compound & space group & theory & remark & result \\
\hline
tetragonal calcium titanium oxide & P4mm, no. 99 & PET-MAD-S 1.6 (machine-learned potential) & doubtful: it relaxed to a cell whose proportions differ from the given one's by over 8% & unit cell volume 58.50 Å³; number of atoms in the cell 5 \\
rhombohedral CaPd$_4$Ga$_2$Al & R$\bar{3}$m, no. 166 & r2SCAN meta-GGA & - & unit cell volume (hexagonal axes) 405.8 Å³; number of formula units Z 3; volume per atom 16.91 Å³ \\
rhombohedral NiRhF$_6$ & R$\bar{3}$, no. 148 & r²SCAN+U & - & unit cell volume (hexagonal axes, Z = 3) 285.4 Å³ \\
rhombohedral Sb$_2$SeBr & R$\bar{3}$m, no. 166 & r²SCAN+rVV10 & - & unit cell volume (hexagonal axes, Z = 6) 749.0 Å³ \\
orthorhombic Cs$_2$TeS$_2$ & Cmc2$_1$, no. 36 & DFT (PBEsol) & - & unit cell volume 682.7 Å³; number of atoms in the cell 20 \\
CuCdGaO3 & P3m1 & MACE-MPA-0 (machine-learned potential) & - & unit cell volume (6 atoms) 69.13 Å³ \\
rhombohedral Ba$_2$SrIn$_3$Si$_3$H$_3$ & R3, no. 146 & MS1 & - & unit cell volume (hexagonal axes) 830.5 Å³; number of formula units Z 3; volume per atom 23.07 Å³ \\
tetragonal YAu$_2$Al$_2$ & I4/mmm, no. 139 & MACE-MPA-0 (machine-learned potential) & - & unit cell volume 199.7 Å³; number of atoms in the cell 10 \\
CuSn2 & C2/m & HSE06 hybrid DFT & - & unit cell volume (Z = 4) 253.5 Å³ \\
Au2AgGe & Amm2 & r2SCAN meta-GGA & - & unit cell volume (16 atoms) 283.0 Å³ \\
orthorhombic Li$_2$AgAuZrS$_4$ & I222, no. 23 & DFT (PBEsol) & - & unit cell volume (Z = 2) 384.9 Å³; volume per atom 21.38 Å³ \\
monoclinic silicon diselenide & C2/c, no. 15 & PET-OMat-S+D3(BJ) (machine-learned potential) & - & unit cell volume 324.9 Å³; number of atoms in the cell 12 \\
TiCrMo & Imma & OFR2 & - & unit cell volume 177.5 Å³; number of formula units Z 4; volume per atom 14.79 Å³ \\
cubic In$_{32}$GeP$_{31}$ & P$\bar{4}$3m, no. 215 & r²SCAN+rVV10 & - & unit cell volume 1637 Å³; number of atoms in the cell 64 \\
rock-salt scandium monoselenide & Fm$\bar{3}$m, no. 225 & DFT (PBE) & - & unit cell volume 164.6 Å³; number of atoms in the cell 8 \\
triclinic ordered BaZnSe$_{1.5}$S$_{0.5}$ & P1, no. 1 & DFT (PBEsol) & - & unit cell volume (16 atoms) 534.0 Å³ \\
rhombohedral Y$_2$GeS & R$\bar{3}$m, no. 166 & SOGGA & - & unit cell volume (hexagonal axes) 267.2 Å³; number of atoms in the cell 12 \\
orthorhombic BaBe$_2$N$_2$ & Pmc2$_1$, no. 26 & r²SCAN+rVV10 & - & unit cell volume 139.5 Å³; number of atoms in the cell 10 \\
RhPt2Zn & P4/mmm & PET-MAD-S 1.6 (machine-learned potential) & - & unit cell volume (Z = 1) 57.60 Å³ \\
trigonal selenium & P3$_1$21, no. 152 & PET-OMat-S+D3(BJ) (machine-learned potential) & - & unit cell volume 75.89 Å³; number of atoms in the cell 3 \\
orthorhombic Ga$_2$AlP$_3$ & Imm2, no. 44 & GFN1-xTB (tight binding) & - & unit cell volume (12 atoms) 265.3 Å³ \\
rhombohedral HgZn$_3$STe$_3$ & R3m, no. 160 & HISS & - & unit cell volume (hexagonal axes) 663.3 Å³; number of formula units Z 3 \\
cubic FeGaSi & F$\bar{4}$3m, no. 216 & rSCAN & doubtful: a missing or small moment may come from starting with too little spin, or none & unit cell volume (12 atoms) 166.8 Å³ \\
tetragonal CaInSn$_2$ & P4/mmm, no. 123 & DFT (PBEsol) & - & unit cell volume 101.9 Å³; number of formula units Z 1; volume per atom 25.48 Å³ \\